Simulation summary

formula	space group	system	theory	remark	result
AuH5Rb2	I4mm	+3.6% equibiaxial strain in (001), other strain components zero	PET-MAD-S 1.6+D3(BJ) (machine-learned potential)	-	wavenumber of the lowest-lying optical phonon at the Brillouin zone centre (negative if imaginary) 69.65 cm-1
Co2Nb4PdSe12	C2/m	free holes	r²SCAN + spin-orbit coupling	The undoped crystal's own electrons and holes change the coefficient by 10 μV/K or more up to 10²⁰ per cm³ at 300 K, up to 10²¹ at 600 K and up to 10²¹ at 900 K, and the second set's often at heavier doping and lower temperature too. Those values, of which some even have their sign reversed, hang on the overlap, and on giving electrons and holes the same relaxation time. r2SCAN can close a real gap	300 K Seebeck coefficient when doped to 1e+18 carriers per cubic centimeter -29 μV/K; 300 K Seebeck coefficient when doped to 1e+19 carriers per cubic centimeter -26 μV/K; 300 K Seebeck coefficient when doped to 1e+21 carriers per cubic centimeter 20 μV/K
Cd5PbSTe5	R3	-	LDA	doubtful: it includes the strain energy of another functional's geometry	ΔH_f -0.32 eV per atom
SeSr2Te	R3m	-	HSE	-	computed VBM–CBM gap 2.56 eV
bilayer calcium ruthenate	P2/c	(010) slab, terminated by 2 O, with 2 O and 2 Ca beneath	r²SCAN	-	on-site magnetic moment μ of the outermost Ru atoms 1.08 Bohr magnetons
CaCd2Se4Zn	R3m	4 GPa	GGA-PBEsol	-	average volume per atom 26.1 Å³ per atom
zinc-blende indium(III) phosphide	-	n-type conduction	r²SCAN + spin-orbit coupling	-	300 K Seebeck coefficient when doped to 1e+18 carriers per cubic centimeter -183 μV/K; 300 K Seebeck coefficient when doped to 1e+19 carriers per cubic centimeter -58 μV/K
NaTlHg2Cl8	P-1	-	r²SCAN+rVV10	-	energy above hull (E_hull) 23 meV per atom; cohesive energy (E_coh) 2.36 eV per atom; ρ 4.73 g/cm3; formation energy E_f calculated with spin–orbit coupling (SOC) -1.059 eV per atom
T2-Al2C2Mg	-	vanadium substitutional on Mg	r²SCAN with HSE06 band edges	-	300 K emission peak width (FWHM) for capture of a CBM electron by the +1 charge state 0.40 eV
As2HfTi2Zr	I4mm	5 GPa	rMS-RPBEl	-	mean density of states in a window of roughly ±0.2 eV centred on E_F 0.473 states/eV per atom
AsCuNiO	P4/nmm	in the PdCuAsO lattice	r²SCAN	doubtful	mean density of states in a window of roughly ±0.2 eV centred on E_F 0.518 states/eV per atom
C3H5NTe2	P-1	4 GPa	evGW@r²SCAN	-	computed direct band gap 3.014 eV